Simulation summary

Compound; Symmetry; Theory; Result
monoclinic ZnCd2SeTe2; Cm; r2SCAN; "unit cell volume 368.7 Å³; number of atoms in the cell 12"
Na2CuSiS4; I-4; r2SCAN; "volume of the conventional unit cell 328.0 Å³; number of atoms in the cell 16; volume per atom 20.50 Å³"
hexagonal Co2Cs2O5; P6_3; r2SCAN; conventional cell volume (18 atoms) 412.9 Å³
tetragonal TiCa2O3F2; P4/nmm; HSE06; unit-cell volume (16 atoms) 205.8 Å³
Ga4Ge3; C2/m; r2SCAN; "cell volume V 2962 Å³; number of atoms in the cell 140"
HfNiSi4; C2/m; AM05; "volume of the conventional unit cell 181.8 Å³; number of atoms in the cell 12; volume per atom 15.15 Å³"
triclinic PbCdMgSiPAs3; P1; PBEsol; volume of the conventional unit cell (Z = 1) 204.0 Å³
M'-type lutetium tantalate; -; r2SCAN; "unit cell volume 143.5 Å³; number of formula units Z 2"